Simulation summary

* Ba₂Fe₂P₂N [No. 12]: DFT-r2SCAN calculated smallest direct band-gap energy E_g,dir 0.53 eV
* Cu₂InAlSeS₃ [No. 1]: DFT-HSE06 calculated smallest direct band-gap energy E_g,dir 1.88 eV, calculated band gap with SOC 1.88 eV
* Ba2Si3O8 [P21/c]: DFT-r2SCAN calculated smallest direct band-gap energy E_g,dir 5.22 eV
* C₁₂H₁₆O₂ [No. 14]: r2SCAN+rVV10 calculated smallest direct band-gap energy E_g,dir 3.77 eV
* CeCo(PO₄)₂ [No. 12]: DFT-HSE06 calculated smallest direct band-gap energy E_g,dir 1.56 eV
* RbIn3O5 [Pnma]: DFT-HSE06 calculated smallest direct band-gap energy E_g,dir 3.05 eV, calculated band gap with SOC 3.05 eV, density 6.17 g/cm³, energy relative to competing phases -9 meV per atom
* Sr5Al2Si2N8 [Pbcn]: DFT-HSE06 calculated smallest direct band-gap energy E_g,dir 3.72 eV, calculated band gap with SOC 3.72 eV
* ordered Hf₀.₅Ti₀.₅O₂ [No. 1]: GW (G0W0@r2SCAN) calculated smallest direct band-gap energy E_g,dir 4.89 eV, quasiparticle weight at the valence band maximum 0.75, quasiparticle weight at the conduction band minimum 0.74, calculated band gap with SOC 4.89 eV, calculated minimum vertical band gap in the presence of SOC 4.89 eV; vs expt.: Hf0.5Ti0.5O2 (orthorhombic, Pbcn): optical gap = 3.42 eV (film, as deposited, indirect allowed transition, XPS Hf:Ti 0.48:0.52, optical absorption)
* MgTi₂O₄ [No. 88]: r2SCAN+U calculated smallest direct band-gap energy E_g,dir 0.98 eV
* Li₄TiTe₃O₁₂ [No. 3]: DFT-r2SCAN calculated smallest direct band-gap energy E_g,dir 2.40 eV, calculated band gap with SOC 2.20 eV
* roquesite (CuInS₂), structure relaxed at the r²SCAN level: TASK calculated smallest direct band-gap energy E_g,dir 0.97 eV; vs expt.: band gap = 1.5 eV (tetragonal, direct)
* BiTiNbO6 [P1]: DFT-HSE06 calculated smallest direct band-gap energy E_g,dir 3.84 eV, calculated band gap with SOC 3.48 eV, density 6.14 g/cm³, energy relative to competing phases 7 meV per atom
* Y₂WO₆ [No. 150]: DFT-HSE06 calculated smallest direct band-gap energy E_g,dir 4.92 eV, density 6.33 g/cm³, energy relative to competing phases 17 meV per atom; vs expt.: Y2WO6 (P21/m): density = 6630 kg/m³
* Ca₂PtN₂ [No. 139]: DFT-HSE06 calculated smallest direct band-gap energy E_g,dir 1.32 eV
* Pb4La4Ti7O24 [P3]: r2SCANh calculated smallest direct band-gap energy E_g,dir 3.28 eV, calculated band gap with SOC 3.26 eV, density 7.32 g/cm³, energy relative to competing phases 32 meV per atom
* CaPbSe₂ [No. 123]: r2SCAN+rVV10 calculated smallest direct band-gap energy E_g,dir 0.90 eV, calculated band gap with SOC 0.15 eV
* Mn₃Fe₂O₈ [No. 31]: DFT-HSE06 calculated smallest direct band-gap energy E_g,dir 0.57 eV
* La2TiO5 [Pnma]: DFT-HSE06 calculated smallest direct band-gap energy E_g,dir 5.26 eV
* sulvanite (Cu₃VS₄): B3LYP calculated smallest direct band-gap energy E_g,dir 2.66 eV
* InAlSb2 [P-4m2]: DFT-HSE06 calculated smallest direct band-gap energy E_g,dir 1.20 eV, calculated band gap with SOC 0.96 eV, density 4.99 g/cm³, energy relative to competing phases 10 meV per atom
* Mg₂FeO₃ [No. 2]: DFT-HSE06 calculated smallest direct band-gap energy E_g,dir 3.45 eV
* MnAlSi₂ [No. 14]: DFT-r2SCAN calculated smallest direct band-gap energy E_g,dir 1.05 eV
* In2AlN3 [Cmc21]: DFT-HSE06 calculated smallest direct band-gap energy E_g,dir 2.06 eV
* Cs₂Te [No. 122]: DFT-HSE06 calculated smallest direct band-gap energy E_g,dir 2.19 eV, calculated band gap with SOC 1.98 eV; vs expt.: Cs2Te (Pnma): band gap = 3.3 eV